Simulation summary

formula & symmetry & theory & result & experimental value \\
\hline
Fe$_2$Co$_3$Si & Cmmm, no. 65 & the RPA on formation and cohesion (on r2SCAN's orbitals) & cohesive energy by the RPA 4.52 eV per atom & - \\
NaCa$_7$ & Fm$\bar{3}$m, no. 225 & the RPA on formation and cohesion (on r2SCAN's orbitals) & cohesive energy by the RPA 1.45 eV per atom; formation energy by the RPA 0.041 eV per atom & - \\
rhombohedral Bi$_2$Te$_3$ & R$\bar{3}$m, no. 166 & the RPA on formation and cohesion (on r2SCAN's orbitals) & cohesive energy by the RPA 2.59 eV per atom; formation energy by the RPA -0.248 eV per atom & cohesive energy 2.34 eV per atom (heats of formation), formation enthalpy -77.4 kJ/mol (298 K) \\
CuCoO$_2$ delafossite & - & the RPA on formation and cohesion (on r2SCAN's orbitals) & cohesive energy by the RPA 4.15 eV per atom & - \\